Simulation summary

| formula | symmetry | system | functional | result |
|---|---|---|---|---|
| β-Mg2Si | - | carbon replacing silicon, at the allowed chemical potentials that minimize its formation energy | r²SCAN with HSE06 band edges | formation energy at the VBM for charge state 0 1.66 eV |
| monoclinic BiIr2Ti2As | Pm | vacant iridium site, 1a site (0.74, 0, 0.01), most favorable growth conditions for the defect | r²SCAN with HSE06 band edges | formation energy at the VBM for charge state +1 0.36 eV; formation energy at the VBM for charge state 0 1.15 eV; formation energy at the VBM for charge state -1 2.16 eV; formation energy at the VBM for charge state -2 3.36 eV |